crystal & space group & system & functional & calculated Eg,surf [eV] \\
\hline
chalcopyrite magnesium silicon arsenide & I-42d, no. 122 & (001) face, a half layer of As termination above MgSi & r²SCAN & 0.61 \\
Nb2Rh2GaSb & I-42d, no. 122 & (001) face, a half layer of Rh termination above Nb2GaSb & r²SCAN & 0.00 \\
Ca3Cr3(PO4)4 & P-1, no. 2 & (100) face, Ca termination above O & r2SCAN+U & 2.45 \\
B1 strontium sulfide & - & (110) face, SrS termination above SrS & r2SCAN+rVV10 & 2.26 \\
Sr2InTaO6 & P21/c & (10-1) surface, ending in O over O and O & r²SCAN & 3.04 \\
K3BAs2 & C2/c, no. 15 & (110) face, KAs termination above K & r2SCAN+rVV10 & 1.69 \\
AgMgNiF6 & C2/c, no. 15 & (001) face, a half layer of Ag termination above 3 F & r2SCAN+U & 0.15 \\
BaCaCrF7 & P2/c, no. 13 & (010) face, a half layer of F termination above 2 F & r2SCAN+U & 3.42 \\